First-principles data

DFT-LDA predicts that Y2Fe14B (P42/mnm, no. 136) has a unit cell volume (68 atoms) of 779.3 Å³ and a volume per atom of 11.46 Å³. SevenNet-l3i5 (machine-learned potential) gives MgAgAs-type TiPtGe a unit cell volume of 214.8 Å³ and a number of atoms in the cell of 12. DFT (PBEsol) gives Rb2CsScF6 (I4/m, no. 87) a unit cell volume of 404.1 Å³ and a number of atoms in the cell of 20. r2SCAN meta-GGA gives α-zirconium a unit cell volume (2 atoms) of 47.02 Å³ and a volume per atom of 23.51 Å³. r2SCAN+D3(BJ) gives MgSnO2 (Pm, no. 6) a unit cell volume (Z = 3) of 188.0 Å³ and a volume per atom of 15.66 Å³. BLYP predicts that AlB2-type ZrB2 (P6/mmm) has a cell volume (Z = 1) of 32.01 Å³. r2SCAN meta-GGA gives Y2Ru2Ga (Immm, no. 71) a volume of the unit cell of 200.0 Å³ and a number of atoms in the cell of 10. r2SCAN meta-GGA predicts that n = 2 Ruddlesden–Popper Sr3Ti2O7 has a unit cell volume of 309.8 Å³, a number of formula units Z of 2 and a volume per atom of 12.91 Å³.